{"compound": "monoclinic LaCu2O4", "space_group": "No. 15", "method": "r2SCAN", "heat capacity C_v at 50 K [J/(mol K)]": 21.0, "heat capacity C_v at 100 K [J/(mol K)]": 58.8, "heat capacity C_v at 200 K [J/(mol K)]": 112.0, "heat capacity C_v at 298 K [J/(mol K)]": 139.3, "heat capacity C_v at 600 K [J/(mol K)]": 163.8, "heat capacity C_v at 1000 K [J/(mol K)]": 170.8}
{"compound": "double perovskite La2FeCrO6", "space_group": "No. 14", "method": "r²SCAN+U", "heat capacity C_v at 50 K [J/(mol K)]": 31, "heat capacity C_v at 100 K [J/(mol K)]": 85, "heat capacity C_v at 200 K [J/(mol K)]": 163, "heat capacity C_v at 298 K [J/(mol K)]": 200, "heat capacity C_v at 600 K [J/(mol K)]": 235, "heat capacity C_v at 1000 K [J/(mol K)]": 244}
{"compound": "trigonal Na2TiF6", "space_group": "No. 150", "method": "r2SCAN", "heat capacity C_v at 50 K [J/(mol K)]": 42.3, "heat capacity C_v at 100 K [J/(mol K)]": 98.1, "heat capacity C_v at 200 K [J/(mol K)]": 161.1, "heat capacity C_v at 298 K [J/(mol K)]": 188.1, "heat capacity C_v at 600 K [J/(mol K)]": 214.2, "heat capacity C_v at 1000 K [J/(mol K)]": 220.5}
{"compound": "rhombohedral NaInS2", "space_group": "No. 166", "method": "r2SCAN", "heat capacity C_v at 50 K [J/(mol K)]": 24.8, "heat capacity C_v at 100 K [J/(mol K)]": 59.6, "heat capacity C_v at 200 K [J/(mol K)]": 86.0, "heat capacity C_v at 298 K [J/(mol K)]": 93.2, "heat capacity C_v at 600 K [J/(mol K)]": 98.0, "heat capacity C_v at 1000 K [J/(mol K)]": 99.2}
{"compound": "cubic Li4TlF7", "space_group": "No. 216", "method": "r2SCAN", "heat capacity C_v at 50 K [J/(mol K)]": 49, "heat capacity C_v at 100 K [J/(mol K)]": 109, "heat capacity C_v at 200 K [J/(mol K)]": 198, "heat capacity C_v at 298 K [J/(mol K)]": 242, "heat capacity C_v at 600 K [J/(mol K)]": 283, "heat capacity C_v at 1000 K [J/(mol K)]": 293}
{"compound": "orthorhombic YCrGeO5", "space_group": "No. 55", "method": "r²SCAN+U", "heat capacity C_v at 50 K [J/(mol K)]": 13.6, "heat capacity C_v at 100 K [J/(mol K)]": 49.6, "heat capacity C_v at 200 K [J/(mol K)]": 109.6, "heat capacity C_v at 298 K [J/(mol K)]": 144.8, "heat capacity C_v at 600 K [J/(mol K)]": 182.4, "heat capacity C_v at 1000 K [J/(mol K)]": 192.8}
{"compound": "rhombohedral HgCd4Se5", "space_group": "No. 160", "method": "r²SCAN+rVV10", "heat capacity C_v at 50 K [J/(mol K)]": 116, "heat capacity C_v at 100 K [J/(mol K)]": 190, "heat capacity C_v at 200 K [J/(mol K)]": 231, "heat capacity C_v at 298 K [J/(mol K)]": 241, "heat capacity C_v at 600 K [J/(mol K)]": 247, "heat capacity C_v at 1000 K [J/(mol K)]": 249}
{"compound": "monoclinic Zr(PO4)F", "space_group": "No. 15", "method": "r2SCAN", "heat capacity C_v at 50 K [J/(mol K)]": 19.6, "heat capacity C_v at 100 K [J/(mol K)]": 51.1, "heat capacity C_v at 200 K [J/(mol K)]": 94.5, "heat capacity C_v at 298 K [J/(mol K)]": 119.0, "heat capacity C_v at 600 K [J/(mol K)]": 153.3, "heat capacity C_v at 1000 K [J/(mol K)]": 165.9}
{"compound": "monoclinic TiNbO4", "space_group": "No. 12", "method": "r²SCAN+U", "heat capacity C_v at 50 K [J/(mol K)]": 12.0, "heat capacity C_v at 100 K [J/(mol K)]": 42.0, "heat capacity C_v at 200 K [J/(mol K)]": 88.8, "heat capacity C_v at 298 K [J/(mol K)]": 112.8, "heat capacity C_v at 600 K [J/(mol K)]": 138.0, "heat capacity C_v at 1000 K [J/(mol K)]": 145.2}
{"compound": "orthorhombic Ba2In2O5", "space_group": "No. 46", "method": "r2SCAN", "heat capacity C_v at 50 K [J/(mol K)]": 50.4, "heat capacity C_v at 100 K [J/(mol K)]": 108.0, "heat capacity C_v at 200 K [J/(mol K)]": 167.4, "heat capacity C_v at 298 K [J/(mol K)]": 192.6, "heat capacity C_v at 600 K [J/(mol K)]": 215.1, "heat capacity C_v at 1000 K [J/(mol K)]": 221.4}
{"compound": "tetragonal BaAg2S2", "space_group": "No. 139", "method": "r2SCAN", "heat capacity C_v at 50 K [J/(mol K)]": 62.0, "heat capacity C_v at 100 K [J/(mol K)]": 96.0, "heat capacity C_v at 200 K [J/(mol K)]": 115.5, "heat capacity C_v at 298 K [J/(mol K)]": 120.5, "heat capacity C_v at 600 K [J/(mol K)]": 123.5, "heat capacity C_v at 1000 K [J/(mol K)]": 124.5}
{"compound": "trigonal SrGe4O9", "space_group": "No. 150", "method": "r2SCAN", "heat capacity C_v at 50 K [J/(mol K)]": 43, "heat capacity C_v at 100 K [J/(mol K)]": 106, "heat capacity C_v at 200 K [J/(mol K)]": 195, "heat capacity C_v at 298 K [J/(mol K)]": 249, "heat capacity C_v at 600 K [J/(mol K)]": 315, "heat capacity C_v at 1000 K [J/(mol K)]": 336}
{"compound": "orthorhombic ScCrO4", "space_group": "No. 70", "method": "r²SCAN+U", "heat capacity C_v at 50 K [J/(mol K)]": 13.8, "heat capacity C_v at 100 K [J/(mol K)]": 48.0, "heat capacity C_v at 200 K [J/(mol K)]": 90.6, "heat capacity C_v at 298 K [J/(mol K)]": 111.6, "heat capacity C_v at 600 K [J/(mol K)]": 136.8, "heat capacity C_v at 1000 K [J/(mol K)]": 144.6}
{"compound": "monoclinic Cu2Al2Te3Se", "space_group": "No. 5", "method": "r²SCAN+rVV10", "heat capacity C_v at 50 K [J/(mol K)]": 71.2, "heat capacity C_v at 100 K [J/(mol K)]": 128.0, "heat capacity C_v at 200 K [J/(mol K)]": 172.8, "heat capacity C_v at 298 K [J/(mol K)]": 186.4, "heat capacity C_v at 600 K [J/(mol K)]": 196.0, "heat capacity C_v at 1000 K [J/(mol K)]": 198.4}
{"compound": "tetragonal C10H6Cl6N2Zn", "space_group": "No. 117", "method": "r²SCAN+rVV10", "heat capacity C_v at 50 K [J/(mol K)]": 85, "heat capacity C_v at 100 K [J/(mol K)]": 162, "heat capacity C_v at 200 K [J/(mol K)]": 252, "heat capacity C_v at 298 K [J/(mol K)]": 315, "heat capacity C_v at 600 K [J/(mol K)]": 447, "heat capacity C_v at 1000 K [J/(mol K)]": 528}
{"compound": "FeB", "space_group": "Cmcm", "method": "r2SCAN", "heat capacity C_v at 50 K [J/(mol K)]": 2.0, "heat capacity C_v at 100 K [J/(mol K)]": 11.4, "heat capacity C_v at 200 K [J/(mol K)]": 26.6, "heat capacity C_v at 298 K [J/(mol K)]": 35.6, "heat capacity C_v at 600 K [J/(mol K)]": 45.4, "heat capacity C_v at 1000 K [J/(mol K)]": 48.2, "measured": "FeB (Pnma): heat capacity = 50.21 J/(mol K) (298.15 K)"}
{"compound": "tetragonal CaCuO2", "space_group": "No. 123", "method": "r2SCAN", "heat capacity C_v at 50 K [J/(mol K)]": 10.0, "heat capacity C_v at 100 K [J/(mol K)]": 36.8, "heat capacity C_v at 200 K [J/(mol K)]": 69.6, "heat capacity C_v at 298 K [J/(mol K)]": 83.2, "heat capacity C_v at 600 K [J/(mol K)]": 94.8, "heat capacity C_v at 1000 K [J/(mol K)]": 98.0}
{"compound": "Mg2GaO2(BO3)", "space_group": "Pbam", "method": "r2SCAN", "heat capacity C_v at 50 K [J/(mol K)]": 8.1, "heat capacity C_v at 100 K [J/(mol K)]": 40.5, "heat capacity C_v at 200 K [J/(mol K)]": 108.9, "heat capacity C_v at 298 K [J/(mol K)]": 148.5, "heat capacity C_v at 600 K [J/(mol K)]": 196.2, "heat capacity C_v at 1000 K [J/(mol K)]": 213.3}
{"compound": "monoclinic Bi2(SO4)3", "space_group": "No. 15", "method": "r2SCAN", "heat capacity C_v at 50 K [J/(mol K)]": 76, "heat capacity C_v at 100 K [J/(mol K)]": 146, "heat capacity C_v at 200 K [J/(mol K)]": 226, "heat capacity C_v at 298 K [J/(mol K)]": 279, "heat capacity C_v at 600 K [J/(mol K)]": 366, "heat capacity C_v at 1000 K [J/(mol K)]": 400}
{"compound": "monoclinic Au2InTe3", "space_group": "No. 9", "method": "r²SCAN+rVV10", "heat capacity C_v at 50 K [J/(mol K)]": 82.8, "heat capacity C_v at 100 K [J/(mol K)]": 123.6, "heat capacity C_v at 200 K [J/(mol K)]": 142.2, "heat capacity C_v at 298 K [J/(mol K)]": 146.4, "heat capacity C_v at 600 K [J/(mol K)]": 148.8, "heat capacity C_v at 1000 K [J/(mol K)]": 149.4}
{"compound": "monoclinic MnSbSe4", "space_group": "No. 12", "method": "r²SCAN+rVV10", "heat capacity C_v at 50 K [J/(mol K)]": 51.6, "heat capacity C_v at 100 K [J/(mol K)]": 103.8, "heat capacity C_v at 200 K [J/(mol K)]": 135.0, "heat capacity C_v at 298 K [J/(mol K)]": 142.8, "heat capacity C_v at 600 K [J/(mol K)]": 147.6, "heat capacity C_v at 1000 K [J/(mol K)]": 148.8}
{"compound": "orthorhombic TeF4", "space_group": "No. 19", "method": "r²SCAN+rVV10", "heat capacity C_v at 50 K [J/(mol K)]": 29.0, "heat capacity C_v at 100 K [J/(mol K)]": 57.0, "heat capacity C_v at 200 K [J/(mol K)]": 89.0, "heat capacity C_v at 298 K [J/(mol K)]": 104.0, "heat capacity C_v at 600 K [J/(mol K)]": 118.5, "heat capacity C_v at 1000 K [J/(mol K)]": 122.5}
{"compound": "monoclinic Bi2MgO4", "space_group": "No. 12", "method": "r2SCAN", "heat capacity C_v at 50 K [J/(mol K)]": 33.6, "heat capacity C_v at 100 K [J/(mol K)]": 67.9, "heat capacity C_v at 200 K [J/(mol K)]": 119.7, "heat capacity C_v at 298 K [J/(mol K)]": 144.2, "heat capacity C_v at 600 K [J/(mol K)]": 165.9, "heat capacity C_v at 1000 K [J/(mol K)]": 171.5}
{"compound": "rhombohedral AcHICl", "space_group": "No. 160", "method": "r²SCAN+rVV10", "heat capacity C_v at 50 K [J/(mol K)]": 37.2, "heat capacity C_v at 100 K [J/(mol K)]": 59.6, "heat capacity C_v at 200 K [J/(mol K)]": 72.4, "heat capacity C_v at 298 K [J/(mol K)]": 79.2, "heat capacity C_v at 600 K [J/(mol K)]": 91.2, "heat capacity C_v at 1000 K [J/(mol K)]": 96.4}